According to PET-OMAD-S (machine-learned potential), TiMo6 (Fmmm) has a unit cell volume of 429.5 Å³ and a number of atoms in the cell of 28.
According to r2SCAN+rVV10, SnC$_2$O$_4$ (C2/c) has a unit cell volume of 373.2 Å³, a number of formula units Z of 4 and a volume per atom of 13.33 Å³.
According to r2SCAN+rVV10, Zr$_2$NiTe$_4$ (P$\bar{3}$m1) has a unit cell volume (Z = 1) of 177.6 Å³ and a volume per atom of 25.37 Å³.
At the r2SCAN+rVV10 level, In$_2$PdRh (Fm$\bar{3}$m) shows a unit cell volume (16 atoms) of 267.5 Å³ and a volume per atom of 16.72 Å³.
At the optB88-vdW level, NbRe$_3$S$_5$Se$_3$ (P3m1) shows a unit cell volume (Z = 1) of 238.1 Å³.
At the r2SCAN level, Ir2Au3 (I4/mmm) shows a unit cell volume of 161.7 Å³ and a number of atoms in the cell of 10.
According to PBE, AlGaInP$_3$ (P3m1) has a unit cell volume of 135.8 Å³ and a number of atoms in the cell of 6.
At the r2SCAN level, Al$_2$IrCo (Fm$\bar{3}$m) shows a unit cell volume (16 atoms) of 201.8 Å³.
At the HSE06 level, CuSc2CrO6 (C2/m) shows a unit cell volume (20 atoms) of 217.6 Å³.
According to r2SCAN, NaBaSeF (P4/nmm) has a unit cell volume of 193.6 Å³ and a number of atoms in the cell of 8.
At the revTPSS level, GeNb$_2$SiSb$_2$ (P$\bar{4}$m2) shows a unit cell volume of 110.1 Å³ and a number of formula units Z of 1.
At the r2SCAN level, Ba4HgGa (P4/mmm) shows a unit cell volume (Z = 1) of 269.8 Å³ and a volume per atom of 44.96 Å³.
At the r2SCAN+rVV10 level, Sc$_2$AcCs$_3$Te$_6$ (C2/m) shows a unit cell volume of 932.4 Å³, a number of atoms in the cell of 24 and a volume per atom of 38.85 Å³.
According to LDA, ordered Rb$_{0.5}$Na$_{2.5}$P (P3m1) has a unit cell volume of 200.5 Å³ and a number of atoms in the cell of 8.
At the r2SCAN+rVV10 level, Mn$_2$WCs$_2$As$_4$ (P4$_2$/nnm) shows a unit cell volume of 529.4 Å³ and a number of atoms in the cell of 18.
At the r2SCAN level, LuHfNO2 (Pmma) shows a unit cell volume of 133.4 Å³, a number of atoms in the cell of 10 and a volume per atom of 13.34 Å³.